DFT results

compound	space group	method	result
InAlAsSb	P3m1	GGA-PBEsol	unit cell volume (4 atoms) 114.8 Å³
NaLiTa$_2$O$_6$	R3, No. 146	DFT-LDA	unit cell volume (hexagonal axes) 327.2 Å³; number of atoms in the cell 30
AuScGeO$_5$	Cm, No. 8	r²SCAN	unit cell volume (16 atoms) 210.4 Å³
FeCoNi2	Cmmm	GGA-PBE	unit cell volume (Z = 2) 88.80 Å³; volume per atom 11.10 Å³
LiPdSb	P6$_3$/mmc, No. 194	r²SCAN	unit cell volume 106.7 Å³; number of formula units Z 2
vanadium(III) fluoride (VF$_3$)	C2/c, No. 15	r²SCAN	unit cell volume 464.6 Å³; number of formula units Z 8; volume per atom 14.52 Å³
alpha-calcium silicon nitride	-	r2SCAN+rVV10	unit cell volume (Z = 16) 766.1 Å³
WMo$_2$Ru$_2$	I4mm, No. 107	GGA-PBEsol	unit cell volume (Z = 2) 148.9 Å³
HfZn$_5$	Cmmm, No. 65	GGA-PBEsol	unit cell volume 181.3 Å³; number of atoms in the cell 12
Zr$_3$Zn	I4/mmm, No. 139	vdW-DF3-opt2	unit cell volume 160.5 Å³; number of atoms in the cell 8
PbInBr2Cl	Cmcm	r2SCAN+rVV10	unit cell volume (20 atoms) 648.2 Å³; volume per atom 32.41 Å³
AlGa$_2$P$_3$	Cc, No. 9	GFN1-xTB (tight binding)	unit cell volume (Z = 4) 530.7 Å³; volume per atom 22.11 Å³